First-principles data

Within MACE-MPA-0 (machine-learned potential), CoPtNi (space group Imm2) is found to have a unit cell volume of 76.40 Å³, a number of formula units Z of 2 and a volume per atom of 12.73 Å³.
C15 TiCo2 (space group Fd-3m, cubic) was studied in PET-OMat-S (machine-learned potential), where its unit cell volume (Z = 8) equals 293.7 Å³ and its volume per atom equals 12.24 Å³.
VNi5Pd2 (space group Pbam) was studied in r2SCAN meta-GGA, where its unit cell volume equals 190.4 Å³ and its number of atoms in the cell equals 16.
Ge2S2SeTe (space group Cm, monoclinic) was studied in rev-vdW-DF2, where its unit cell volume equals 276.5 Å³, its number of formula units Z equals 2 and its volume per atom equals 23.04 Å³.
Ca2BiSbO6 (space group R-3, rhombohedral) was studied in HSE06 hybrid DFT, where its unit cell volume (hexagonal axes) equals 421.1 Å³ and its number of atoms in the cell equals 30.
Within r2SCAN meta-GGA, Sc6Co5 (space group Immm, orthorhombic) is found to have a unit cell volume of 365.6 Å³, a number of formula units Z of 2 and a volume per atom of 16.62 Å³.
ordered Sn0.5Ge0.5 (space group P63mc, hexagonal) was studied in r2SCAN meta-GGA, where its unit cell volume equals 115.0 Å³ and its number of atoms in the cell equals 4.
Mg2ZnN2 (space group I4/mmm, tetragonal) was studied in BEEF-vdW, where its unit cell volume equals 165.7 Å³, its number of atoms in the cell equals 10 and its volume per atom equals 16.57 Å³.
Within DFT-LDA, HfTaSb2 (space group P21, monoclinic) is found to have a unit cell volume (8 atoms) of 160.5 Å³ and a volume per atom of 20.06 Å³.
C6H6S6 (space group P21/c, monoclinic) was studied in r²SCAN+D3(BJ), where its unit cell volume (36 atoms) equals 477.3 Å³.
Within r2SCAN meta-GGA, ScTaN2 (space group P4/mmm, tetragonal) is found to have a unit cell volume (4 atoms) of 43.04 Å³.
Within DFT (PBEsol), TlCaF3 (space group Pm-3m) (remark: doubtful: two programs disagree under PBEsol) is found to have a unit cell volume of 86.85 Å³ and a number of formula units Z of 1.
Within r2SCAN meta-GGA, ScZr2In (space group P4/mmm, tetragonal) is found to have a unit cell volume of 89.48 Å³ and a number of formula units Z of 1.
Within DFT (PBE), ZrSiGe2 (space group P3m1) is found to have a unit cell volume (4 atoms) of 101.8 Å³.
Within optB86b-vdW, Cs3Cl2 (space group R-3m, rhombohedral) is found to have a unit cell volume (hexagonal axes, Z = 3) of 794.1 Å³.
Within HSE06 hybrid DFT, Ga4P3Bi (space group I-42m, tetragonal) is found to have a unit cell volume (Z = 2) of 363.9 Å³.